First-principles data

Task: estimate the r2SCAN with HSE06 band edges result for chlorine at the oxygen position in TiSn₂O₄ (P4₂/mbc) (8h site at (0.1, 0.62, 0)).
Answer: unpaired electron count at charge +1 0.00 and unpaired electron count at charge 0 1

Task: estimate the r2SCAN+rVV10 result for C₅H₄Cl₂Cu₃N₃ (P2₁/m).
Answer: energy above the hull (EAH) 220 meV atom⁻¹, cohesive energy 4.66 eV atom⁻¹ and crystal density 2.97 g/cm3

Task: estimate the r2SCAN+rVV10 result for TlBiHgCl₆ (P-31c).
Answer: energy above the hull (EAH) 44 meV atom⁻¹, cohesive energy 2.58 eV atom⁻¹, crystal density 4.87 g/cm3 and formation energy per atom including spin-orbit coupling -1.004 eV atom⁻¹

Task: estimate the r²SCAN result for PbBi₂F₈ (C2/m).
Answer: mean atoms-in-molecules (AIM) charge on Pb 1.67 e, mean atoms-in-molecules (AIM) charge on Bi 2.28 e and mean atoms-in-molecules (AIM) charge on F -0.78 e